Calculated properties

DFT (PBEsol) gives Pd₆SiSe₂ [#189] a calculated VBM–CBM gap of 0.00 eV. r2SCAN meta-GGA gives GaFe₄Hf [#216] a n(Hf 5d) per atom summed over filled states of 3.3, an EF-referenced center of mass of the occupied Hf 5d partial DOS of -2.50 eV, a n(Fe 3d) per atom summed over filled states of 6.8, an EF-referenced center of mass of the occupied Fe 3d partial DOS of -2.34 eV, a n(Ga 4s) per atom summed over filled states of 1.2 and an EF-referenced center of mass of the occupied Ga 4s partial DOS of -7.23 eV. r2SCAN+rVV10 predicts that glassy ZrO₂–TiO₂–HfO₂ (67 mol% ZrO₂, 21 mol% TiO₂, 12 mol% HfO₂) (remark: a learned potential made the glass) has a harmonic cV at 100 K of 0.171 J/(g K), a harmonic cV at 150 K of 0.271 J/(g K), a harmonic cV at 200 K of 0.350 J/(g K), a harmonic cV at 250 K of 0.408 J/(g K), a harmonic cV at 300 K of 0.451 J/(g K) and a harmonic cV at 400 K of 0.504 J/(g K). r2SCAN+U predicts that WV₂CsO₈ [#164] has a μ_0M_s of 0.053 T and a spin polarization of the density of states at the Fermi level of 100 %. r2SCAN with hybrid band edges gives a-Al₀.₇Sc₀.₃O₁.₅/gallium nitride (remark: a learned potential made the glass) a valence band offset ΔEv (positive if lower in the insulator) of 1.32 eV. r2SCAN meta-GGA predicts that Ni₉FeTa₂ [#123] has a d(log moment)/d(log volume) of 0.56 and a bulk modulus B of 228 GPa. r2SCAN meta-GGA predicts that Ru₂ZnO₆ [#150] (at 300 kelvin) has a cutoff frequency for 50% of the phonon heat transport of 66 cm-1 and a cutoff frequency for 90% of the phonon heat transport of 171 cm-1. HSE06 hybrid DFT predicts that Ni₃IrHf₂Si₄ [#115] has a density of states within about 0.4 eV of the Fermi energy of 0.214 states/eV per atom. r2SCANh gives Bi₂Ti₂O₇ (bismuth pyrotitanate) [#4] a ΔEf of -2.42 eV per atom. HSE06+BSE gives Sc6YGaO12 [R-3] a binding energy Eb of the lowest-energy direct exciton of 0.772 eV, an optical gap (lowest bright exciton) of 5.476 eV and a refractive index at 589 nm including excitonic effects of 2.091. r2SCAN meta-GGA predicts that CuBiO₂ [#12] has a modulus of rigidity of 16.2 GPa, an E-modulus of 44.2 GPa, a Poisson's ratio ν of 0.36, a crystal density of 7.35 g cm⁻³, a bulk modulus B of 50.3 GPa and a universal anisotropy factor AU of 5.4. r2SCAN meta-GGA gives ZrYAs₂ [#194] a crystal density of 6.08 g cm⁻³, an energy above the lowest-energy combination of other phases of 34 meV/atom, a cohesive energy Ec of 5.43 eV per atom and a total density of states (TDOS) at EF of 0.27 per eV per atom. r2SCAN meta-GGA predicts that In₃Cu₂IrMg₃ [#189] has a modulus of rigidity of 34.4 GPa, an E-modulus of 90.2 GPa, a Poisson's ratio ν of 0.31, a crystal density of 7.59 g cm⁻³, a bulk modulus B of 78.6 GPa and a universal anisotropy factor AU of 0.30. HSE06 hybrid DFT gives PbLiCsF₆ [#149] a calculated VBM–CBM gap of 5.59 eV. r2SCAN meta-GGA gives NaAg(NO₂)₂ (silver sodium nitrite) [#43] a ΔEf of -0.55 eV per atom. DFT (PBEsol) gives NiIr₂ [#164] (uniaxial strain ε = +2% along [11-20]) (remark: without LO-TO splitting) a top zone-centre optical mode of 267 cm-1. r2SCAN meta-GGA predicts that PdTl₃Na₃O₈ [#166] has a splitting of the top two valence bands of 0.00 eV. r2SCAN+rVV10 gives InZn₂AgSe₄ [#31] a modulus of rigidity of 20 GPa and an E-modulus of 53 GPa. HSE03 predicts that NiHfGe(110) surface [#216] (8.2 Å thick layer) has a surface ionization potential of 4.03 eV. RPA predicts that rock-salt ytterbium monosulfide [#225] (at the r2SCAN geometry) has an incompressibility of 67 GPa. In experiments on it, the bulk modulus is 72 GPa. r2SCAN+rVV10 with HSE06 band edges predicts that the Re(W) defect in MoWSe₄ [#35] (growth conditions giving the lowest defect formation energy) has a formation energy in the +1 charge state with the Fermi level at the valence band maximum of -0.12 eV, a formation energy in the 0 charge state with the Fermi level at the valence band maximum of 0.89 eV and a formation energy in the -1 charge state with the Fermi level at the valence band maximum of 2.22 eV. HSE06 hybrid DFT gives InP₂O₄Br [#123] a lowest q = 0 optical phonon frequency ν_opt (minus sign if imaginary) of -466.1 cm-1. r2SCAN meta-GGA predicts that La2AgAl4Ge3 [P-4m2] has a n(Al 3p) per atom summed over filled states of 2.0, an EF-referenced center of mass of the occupied Al 3p partial DOS of -4.27 eV, a n(Ge 4s) per atom summed over filled states of 1.3, an EF-referenced center of mass of the occupied Ge 4s partial DOS of -9.16 eV, a n(Ge 4p) per atom summed over filled states of 2.9 and an EF-referenced center of mass of the occupied Ge 4p partial DOS of -3.97 eV. r2SCAN+rVV10 predicts that HgNaRbI₄ [#11] has a ΔEf of -1.03 eV per atom. r2SCAN meta-GGA predicts that Pt₄Pd₄Te [#139] has an ε′(633 nm) of -19 and an imaginary dielectric function ε2(633 nm) of 25. r2SCAN meta-GGA gives Cr2RhN [P-6m2] a n(Cr 3d) per atom summed over filled states of 4.7, an EF-referenced center of mass of the occupied Cr 3d partial DOS of -2.48 eV, a n(Rh 4d) per atom summed over filled states of 8.2, an EF-referenced center of mass of the occupied Rh 4d partial DOS of -2.84 eV, a n(N 2p) per atom summed over filled states of 4.2 and an EF-referenced center of mass of the occupied N 2p partial DOS of -5.24 eV. HSE06 hybrid DFT predicts that O₂PbF₅ [#2] has a calculated VBM–CBM gap of 2.92 eV. r2SCAN meta-GGA predicts that LaPtGaN [P4/nmm] has a density of states within about 0.2 eV of the Fermi energy of 0.303 states/eV per atom. DFT (PBEsol) predicts that GaInYLa [#99] has a single-crystal elastic constant C13 of 54.27 GPa, a single-crystal elastic constant C33 of 79.92 GPa, a single-crystal elastic constant C44 of 46.08 GPa, a direction-averaged ωp of 3.514 eV, a bare in-plane plasma frequency ωp,ab of 3.713 eV and a Drude plasma frequency for light polarized along c of 3.078 eV. r2SCAN's bands fitted to HSE06's (with spin-orbit coupling) gives Au₂SbAsTe₂ [#9] (temperature: 600, bands: hse06, carriers: electrons, doping: 19) an E_CBM − E_VBM of the bands used (HSE06+SOC) of 0.43 eV. r2SCAN+rVV10 predicts that PaFr₃S₄ [#65] has a n(Pa 6d) per atom summed over filled states of 2.7, a n(Pa 5f) per atom summed over filled states of 1.7, a centroid of the occupied Pa 5f PDOS (E_VBM = 0) of -1.02 eV, a n(S 3p) per atom summed over filled states of 4.8 and a centroid of the occupied S 3p PDOS (E_VBM = 0) of -1.46 eV. r2SCAN+rVV10 gives BaSiAs₂ [#122] (at 300 kelvin) a cutoff frequency for 50% of the phonon heat transport of 46 cm-1 and a cutoff frequency for 90% of the phonon heat transport of 142 cm-1.